Simulation summary

monoclinic K₂(HCO₃)F·H₂O (P2₁/m), p-type transport / HSE06 with spin–orbit coupling (remark: The holes are so heavy that they may hop rather than move in bands, which the calculation assumes) / 600 K Seebeck coefficient when doped to 1e+18 carriers per cubic centimeter 827 uV/K / 600 K Seebeck coefficient when doped to 1e+19 carriers per cubic centimeter 629 uV/K / 600 K Seebeck coefficient when doped to 1e+20 carriers per cubic centimeter 430 uV/K / 600 K Seebeck coefficient when doped to 1e+21 carriers per cubic centimeter 226 uV/K
hexagonal MnFeGa (P6₃/mmc) / r²SCAN / K_0 147 GPa
tetragonal SrCa₂B₁₈ (P4/mmm) / r²SCAN / K_0 155 GPa
tetragonal Ta₉VO₂₅ (I4̄) / r²SCAN / % change in a per 1% change in cell volume 0.38 / axial strain ε_c (%) at a volume strain of 1% 0.24